Simulation summary

Compound & Space group & Theory & Result \\
\hline
hexagonal Ti$_{3}$Pd$_{2}$Sn$_{3}$ & P$\bar{6}$2m, No. 189 & r2SCAN & DOS at E$_{F}$ with SOC 0.51 per eV per atom \\
tetragonal HfZrRu & I4mm, No. 107 & r2SCAN & DOS at E$_{F}$ with SOC 0.93 per eV per atom; cohesive energy with SOC 6.38 eV per atom \\
orthorhombic La$_{3}$Tl$_{2}$Sn$_{5}$ & Cmmm, No. 65 & r2SCAN & DOS at E$_{F}$ with SOC 0.57 per eV per atom \\
tetragonal BaPtGa$_{3}$ & I4mm, No. 107 & r2SCAN & DOS at E$_{F}$ with SOC 0.46 per eV per atom \\